Simulation summary

PET-OMat-S (machine-learned potential) predicts that NdCo2Ge2 [I4/mmm] (remark: not the ground state) has a volume of the unit cell (Z = 2) of 166.6 Å³.
r2SCAN gives Ba3Ir4 [R-3m] a volume of the unit cell (hexagonal axes) of 670.9 Å³ and a number of atoms in the cell of 21.
r2SCAN predicts that GdMg3Rh5B [P2/m] has a volume of the unit cell of 300.8 Å³ and a number of atoms in the cell of 20.
r2SCAN predicts that Ta2W5 [R-3m] has a volume of the unit cell (hexagonal axes, Z = 3) of 343.9 Å³ and a volume per atom of 16.38 Å³.
r2SCAN gives Li3Mn2SnAs [P4mm] a volume of the unit cell of 124.1 Å³ and a number of atoms in the cell of 7.
r2SCAN predicts that CoCrWO6 [P312] has a volume of the unit cell of 86.22 Å³ and a number of formula units Z of 1.
r2SCAN predicts that Sc2Co3Ga9 [C2/c] has a volume of the unit cell (Z = 4) of 815.4 Å³.
LDA predicts that Heusler Ni2MnSn [Fm-3m] has a volume of the unit cell of 204.7 Å³ and a number of atoms in the cell of 16.
revTPSS predicts that copper(I) phosphide (Cu3P) [Pm-3m] has a volume of the unit cell (Z = 1) of 81.28 Å³.
r2SCAN+D3(BJ) predicts that SbAgSe2 [R-3m] has a volume of the unit cell (hexagonal axes, 12 atoms) of 280.0 Å³.
r2SCAN predicts that YCo6 [P42/mnm] has a volume of the unit cell of 186.6 Å³ and a number of formula units Z of 2.
LDA predicts that ZrH4 [C2/c] has a volume of the unit cell of 1917 Å³ and a number of formula units Z of 4.
r2SCAN gives bcc tantalum a volume of the unit cell (2 atoms) of 36.17 Å³.
PBEsol predicts that GaNbC2 [P6_3mc] has a volume of the unit cell (Z = 2) of 104.9 Å³.
HSE06 gives MnFePd2 [I4/mmm] (remark: not the ground state) a volume of the unit cell (8 atoms) of 118.9 Å³.
PBE gives YScAlN3 [Imm2] a volume of the unit cell of 141.2 Å³, a number of formula units Z of 2 and a volume per atom of 11.77 Å³.